Calculated properties

## monoclinic Y$_{2}$ScTe$_{4}$ (C2/m)
r2SCAN+rVV10 results
bulk modulus divided by modulus of rigidity: 1.75
longitudinal sound velocity v$_{L}$: 3.77 km s⁻¹
S-wave velocity V$_{S}$: 2.15 km s⁻¹
mean sound velocity v$_{m}$: 2.39 km s⁻¹
Debye temp.: 225 K
minimum lattice thermal conductivity: 0.45 W/m·K

## orthorhombic Ti$_{2}$Bi$_{3}$Sb (Fmm2)
r2SCAN meta-GGA results
remark: metallic, and in good metals electrons carry most of the heat
bulk modulus divided by modulus of rigidity: 1.81
longitudinal sound velocity v$_{L}$: 3.66 km s⁻¹
S-wave velocity V$_{S}$: 2.06 km s⁻¹
mean sound velocity v$_{m}$: 2.30 km s⁻¹
Debye temp.: 238 K
minimum lattice thermal conductivity: 0.52 W/m·K

## rhombohedral BaNi$_{2}$(PO$_{4}$)$_{2}$ (R$\bar{3}$)
r2SCAN+U results
bulk modulus divided by modulus of rigidity: 1.54
longitudinal sound velocity v$_{L}$: 5.70 km s⁻¹
S-wave velocity V$_{S}$: 3.36 km s⁻¹
mean sound velocity v$_{m}$: 3.73 km s⁻¹
Debye temp.: 485 K
minimum lattice thermal conductivity: 1.3 W/m·K

## tetragonal Hf$_{4}$ZrFe$_{5}$ (P4/mmm)
r2SCAN meta-GGA results
remark: metallic, and in good metals electrons carry most of the heat
bulk modulus divided by modulus of rigidity: 1.89
longitudinal sound velocity v$_{L}$: 4.68 km s⁻¹
S-wave velocity V$_{S}$: 2.61 km s⁻¹
mean sound velocity v$_{m}$: 2.90 km s⁻¹
Debye temp.: 347 K
minimum lattice thermal conductivity: 0.89 W/m·K

## orthorhombic Ca$_{7}$In$_{3}$N$_{2}$ (Cmmm)
r2SCAN meta-GGA results
remark: metallic, and in good metals electrons carry most of the heat
bulk modulus divided by modulus of rigidity: 1.42
longitudinal sound velocity v$_{L}$: 5.04 km s⁻¹
S-wave velocity V$_{S}$: 3.03 km s⁻¹
mean sound velocity v$_{m}$: 3.35 km s⁻¹
Debye temp.: 343 K
minimum lattice thermal conductivity: 0.73 W/m·K

## Yb2Sn2O7 (Fd-3m)
r2SCAN meta-GGA results
bulk modulus divided by modulus of rigidity: 1.81
longitudinal sound velocity v$_{L}$: 6.20 km s⁻¹
S-wave velocity V$_{S}$: 3.50 km s⁻¹
mean sound velocity v$_{m}$: 3.89 km s⁻¹
Debye temp.: 499 K
minimum lattice thermal conductivity: 1.4 W/m·K

## Ag2Au8Sn (C2/m)
r2SCAN meta-GGA results
remark: metallic, and in good metals electrons carry most of the heat
bulk modulus divided by modulus of rigidity: 6.16
longitudinal sound velocity v$_{L}$: 3.13 km s⁻¹
S-wave velocity V$_{S}$: 1.14 km s⁻¹
mean sound velocity v$_{m}$: 1.30 km s⁻¹
Debye temp.: 148 K
minimum lattice thermal conductivity: 0.44 W/m·K

## orthorhombic VPt$_{5}$ (Cmmm)
r2SCAN meta-GGA results
remark: metallic, and in good metals electrons carry most of the heat
bulk modulus divided by modulus of rigidity: 2.65
longitudinal sound velocity v$_{L}$: 4.50 km s⁻¹
S-wave velocity V$_{S}$: 2.25 km s⁻¹
mean sound velocity v$_{m}$: 2.53 km s⁻¹
Debye temp.: 306 K
minimum lattice thermal conductivity: 0.83 W/m·K

## C4H6O6 (P-1)
r2SCAN+rVV10 results
bulk modulus divided by modulus of rigidity: 1.67
longitudinal sound velocity v$_{L}$: 5.05 km s⁻¹
S-wave velocity V$_{S}$: 2.91 km s⁻¹
mean sound velocity v$_{m}$: 3.23 km s⁻¹
Debye temp.: 481 K
minimum lattice thermal conductivity: 1.5 W/m·K

## orthorhombic ScHf$_{2}$Sb (Cmcm)
r2SCAN meta-GGA results
remark: metallic, and in good metals electrons carry most of the heat
bulk modulus divided by modulus of rigidity: 1.86
longitudinal sound velocity v$_{L}$: 4.12 km s⁻¹
S-wave velocity V$_{S}$: 2.30 km s⁻¹
mean sound velocity v$_{m}$: 2.56 km s⁻¹
Debye temp.: 269 K
minimum lattice thermal conductivity: 0.60 W/m·K

## trigonal K$_{3}$NaCr$_{2}$O$_{8}$ (P$\bar{3}$m1)
r2SCAN meta-GGA results
bulk modulus divided by modulus of rigidity: 1.75
longitudinal sound velocity v$_{L}$: 4.65 km s⁻¹
S-wave velocity V$_{S}$: 2.65 km s⁻¹
mean sound velocity v$_{m}$: 2.94 km s⁻¹
Debye temp.: 350 K
minimum lattice thermal conductivity: 0.88 W/m·K

## hexagonal EuGaSn (P6$_{3}$/mmc)
r2SCAN meta-GGA results
remark: metallic, and in good metals electrons carry most of the heat
bulk modulus divided by modulus of rigidity: 1.43
longitudinal sound velocity v$_{L}$: 3.57 km s⁻¹
S-wave velocity V$_{S}$: 2.15 km s⁻¹
mean sound velocity v$_{m}$: 2.38 km s⁻¹
Debye temp.: 236 K
minimum lattice thermal conductivity: 0.49 W/m·K

## orthorhombic Ba$_{2}$Pt$_{2}$Au (Immm)
r2SCAN meta-GGA results
remark: metallic, and in good metals electrons carry most of the heat
bulk modulus divided by modulus of rigidity: 2.99
longitudinal sound velocity v$_{L}$: 3.04 km s⁻¹
S-wave velocity V$_{S}$: 1.46 km s⁻¹
mean sound velocity v$_{m}$: 1.65 km s⁻¹
Debye temp.: 165 K
minimum lattice thermal conductivity: 0.38 W/m·K

## tetragonal AgFe$_{2}$GaTe$_{4}$ (I$\bar{4}$2m)
r2SCAN+rVV10 results
bulk modulus divided by modulus of rigidity: 3.22
longitudinal sound velocity v$_{L}$: 3.48 km s⁻¹
S-wave velocity V$_{S}$: 1.63 km s⁻¹
mean sound velocity v$_{m}$: 1.84 km s⁻¹
Debye temp.: 178 K
minimum lattice thermal conductivity: 0.40 W/m·K

## tetragonal TiMo$_{8}$ (I4/mmm)
r2SCAN meta-GGA results
remark: metallic, and in good metals electrons carry most of the heat
bulk modulus divided by modulus of rigidity: 2.21
longitudinal sound velocity v$_{L}$: 6.48 km s⁻¹
S-wave velocity V$_{S}$: 3.44 km s⁻¹
mean sound velocity v$_{m}$: 3.84 km s⁻¹
Debye temp.: 457 K
minimum lattice thermal conductivity: 1.2 W/m·K

## Y6MgZn5 (Immm)
r2SCAN meta-GGA results
remark: metallic, and in good metals electrons carry most of the heat
bulk modulus divided by modulus of rigidity: 1.74
longitudinal sound velocity v$_{L}$: 4.53 km s⁻¹
S-wave velocity V$_{S}$: 2.58 km s⁻¹
mean sound velocity v$_{m}$: 2.87 km s⁻¹
Debye temp.: 299 K
minimum lattice thermal conductivity: 0.66 W/m·K